NiCu₃Ga₂ [C2/m, #12]
functional: r²SCAN
average Bader charge of Ni: -0.33 e
average Bader charge of Cu: -0.04 e
average Bader charge of Ga: 0.23 e

AlAsS₄ [I222, #23]
functional: r²SCAN+rVV10
average Bader charge of Al: 2.35 e
average Bader charge of As: 1.19 e
average Bader charge of S: -0.89 e